First-principles data

tetragonal BaSr3Sb2O (I4mm) | r²SCAN+rVV10 | E_f -1.86 eV atom⁻¹
Mg4PdPt2 (R-3m) | MACE-MPA-0 (machine-learned potential) | elastic modulus C44 35.26 GPa | Hill-averaged Poisson ratio 0.301 | polycrystalline longitudinal elastic wave velocity vl 4.063 km s⁻¹ | transverse acoustic velocity vT in polycrystalline form 2.167 km s⁻¹ | Debye temperature (elastic) 275.4 K
hexagonal Rb3GdSi2O7 (P63/mmc) | r2SCAN | n(Rb 4p) per atom summed over filled states 5.9 | centroid of the occupied Rb 4p PDOS (E_VBM = 0) -9.17 eV | n(Gd 5d) per atom summed over filled states 1.3 | centroid of the occupied Gd 5d PDOS (E_VBM = 0) -2.73 eV | n(Gd 4f) per atom summed over filled states 7.1 | centroid of the occupied Gd 4f PDOS (E_VBM = 0) -2.14 eV
BaSrGa4O8 (P-31m) | r2SCAN | electron density-of-states effective mass 0.36 m0 | effective density of states in the conduction band at 300 K 5.5e+18 cm^-3 | energy separation between the two lowest conduction bands 2.15 eV | mh 5.9 m0 | valence band DOS mass 13 m0 | effective density of states in the valence band at 300 K 1.1e+21 cm^-3
monoclinic H2ZnSO5 (C2/c), neutral V_S, 36 atoms/cell | optB88-vdW | calculated widest DOS gap near the Fermi level EF 2.354 eV | calculated energy of the lowest unoccupied state relative to the highest occupied state 1.385 eV
monoclinic Mg3CuAu6 (P21/m) | r2SCAN | resistivity–mean free path product along the worst axis 20.0 ×10⁻¹⁶ Ω m²
orthorhombic Mn2Al (Cmcm) | r2SCAN | mean net atomic charge of Mn from Bader analysis -0.18 e | mean net atomic charge of Al from Bader analysis 0.37 e
NpRh2Ge2 (I4/mmm) | PBEsol | magnetic moment 0.83 Bohr magnetons per atom
Ti5TaN6 (P63/mmc), double counting: following, bands: r2scan, kelvin: 600 | r²SCAN+DMFT at 600 K | magnetic-ion contribution to the states at the poorer edge of the DMFT gap (0 if there is no gap or a wide band sets it) 0.00 %
orthorhombic BaY2Te4 (Cmcm), 300 K | r²SCAN+rVV10 | lattice contribution to the thermal conductivity parallel to a 1.8 W m-1 K-1 | phonon thermal conductivity along b 1.1 W m-1 K-1 | lattice thermal conductivity along the c axis 0.93 W m-1 K-1
triclinic C13H13BrCuN2O2 (P-1) | r²SCAN+rVV10 | E_above_hull 227 meV/atom | cohesive energy 4.89 eV atom⁻¹ | volumetric mass density 1.98 g/cm3
rhombohedral Ir3Cu (R-3m) | r2SCAN | calculated energy band gap 0.00 eV
LiBa3GaP2H2S (Pmm2), (012) surface | r2SCAN (remark: may be polar) | surface energy γ 0.59 J/m²
Cs2Ca2InCl7 (I4/mmm) | r²SCAN + spin-orbit coupling | hole-band spin splitting 0.00 meV | linear-in-k valence-band spin-splitting parameter 0.00 eV Å | magnitude of the conduction-band spin splitting 0.00 meV | spin-splitting strength α in the conduction band 0.00 eV Å
amorphous Sm0.9Si0.1O1.55 on 4H-SiC | r²SCAN with hybrid band edges (remark: a learned potential made the glass; 4f levels left out) | hole barrier height 2.089 eV
α-SrGe(PO4)2, 300 K | r2SCAN | 50% thermal conductivity accumulation frequency at 100 nm grain size 81 cm-1 | 90% thermal conductivity accumulation frequency at 100 nm grain size 346 cm-1
triclinic TlPdTc2O8 (P-1) | r2SCAN | E_f -1.28 eV atom⁻¹
trigonal Ni2Cu (P-3m1), biaxially strained by -1.5% in the (0001) plane | revTPSS | mean atomic volume 10.4 Å³/atom
monoclinic Rb2KTl3Br6 (C2/m) | r²SCAN+rVV10 shifted to the HSE06 gap | direct-transition absorption onset at α = 1 × 10⁴ cm⁻¹ 4.30 eV | calculated absorption onset energy minus bandgap 0.17 eV | direct-transition absorption onset at α = 10 × 10⁴ cm⁻¹ 4.89 eV | absorption coefficient at 589 nm from direct transitions 0.00 per μm | limiting efficiency of a 0.5-micrometre-thick solar cell based on the direct absorption spectrum 0.0 %
monoclinic C14H16CdI2N4O2 (C2/c) | r²SCAN+rVV10 | Vzz(Cd) 4.44 ×10²¹ V/m² | quadrupole asymmetry parameter for cadmium 0.57 | Vzz(O) -15.7 ×10²¹ V/m² | quadrupole asymmetry parameter for oxygen 0.07 | O quadrupolar coupling constant CQ (absolute value) 9.71 MHz | highest O NQR frequency 2.91 MHz
triclinic CoSb2S2O4F12 (P-1), (010) surface, F termination above F and S, from the bulk band edges | HSE06 | surface electron affinity (EA) 4.49 eV
tetragonal Nd10Au3As8O10 (I4/m) | r2SCAN | E_f -2.39 eV atom⁻¹
cubic ordered Mg0.25Cd0.75Te (P-43m) | r²SCAN+rVV10 | Fröhlich coupling constant for electrons 0.39 | large electron polaron binding energy 8.6 meV | large-polaron mass m_pol (electrons) 0.131 m0 | Fröhlich hole–LO-phonon coupling constant α 0.91 | Fröhlich polaron binding energy for holes 20.1 meV | effective mass of the large hole polaron 0.833 m0
trigonal Ca3Mg2Cu2Sb4 (P-3m1) | r²SCAN+rVV10 | bulk modulus K 53 GPa